Computed values

According to r2SCAN+rVV10, Tl3TeBr7 (No. 8) has a mean Bader basin volume V_Bader of Tl of 32.9 Å³, a mean Bader basin volume V_Bader of Te of 19.8 Å³ and a mean Bader basin volume V_Bader of Br of 37.9 Å³.
At the r2SCAN+rVV10 level, YTl3Sb2S6 (No. 12) shows a mean Bader basin volume V_Bader of Tl of 29.2 Å³, a mean Bader basin volume V_Bader of Y of 14.7 Å³, a mean Bader basin volume V_Bader of Sb of 20.1 Å³ and a mean Bader basin volume V_Bader of S of 27.5 Å³.
At the r²SCAN level, TiPt5Be4 (P4/mmm) shows a mean Bader basin volume V_Bader of Ti of 9.8 Å³, a mean Bader basin volume V_Bader of Pt of 20.7 Å³ and a mean Bader basin volume V_Bader of Be of 1.9 Å³.
At the r²SCAN level, Ru3Ca2O8 (No. 12) shows a mean Bader basin volume V_Bader of Ca of 12.5 Å³, a mean Bader basin volume V_Bader of Ru of 11.2 Å³ and a mean Bader basin volume V_Bader of O of 13.5 Å³.
At the r²SCAN level, Ga2Ru3Pa (No. 164) shows a mean Bader basin volume V_Bader of Pa of 17.5 Å³, a mean Bader basin volume V_Bader of Ru of 17.2 Å³ and a mean Bader basin volume V_Bader of Ga of 12.7 Å³.
According to r²SCAN, CuNiFe2 (No. 47) has a mean Bader basin volume V_Bader of Fe of 11.0 Å³, a mean Bader basin volume V_Bader of Ni of 11.9 Å³ and a mean Bader basin volume V_Bader of Cu of 11.8 Å³.
According to r²SCAN, GaNb4Ge (No. 124) has a mean Bader basin volume V_Bader of Nb of 16.9 Å³, a mean Bader basin volume V_Bader of Ga of 16.9 Å³ and a mean Bader basin volume V_Bader of Ge of 17.6 Å³.
At the r²SCAN level, Pd2AsSe3 (No. 12) shows a mean Bader basin volume V_Bader of Pd of 16.8 Å³, a mean Bader basin volume V_Bader of As of 19.9 Å³ and a mean Bader basin volume V_Bader of Se of 21.9 Å³.
At the r²SCAN level, VSr5N5 (No. 57) shows a mean Bader basin volume V_Bader of Sr of 18.6 Å³, a mean Bader basin volume V_Bader of V of 8.4 Å³ and a mean Bader basin volume V_Bader of N of 19.6 Å³.
According to r²SCAN, TaP4 (No. 15) has a mean Bader basin volume V_Bader of Ta of 14.3 Å³ and a mean Bader basin volume V_Bader of P of 18.0 Å³.
At the r2SCAN+rVV10 level, PtAgTe4 (No. 12) shows a mean Bader basin volume V_Bader of Ag of 19.8 Å³, a mean Bader basin volume V_Bader of Pt of 20.9 Å³ and a mean Bader basin volume V_Bader of Te of 28.3 Å³.
At the r²SCAN level, Ga2AuLa (No. 63) shows a mean Bader basin volume V_Bader of La of 21.6 Å³, a mean Bader basin volume V_Bader of Au of 25.1 Å³ and a mean Bader basin volume V_Bader of Ga of 18.5 Å³.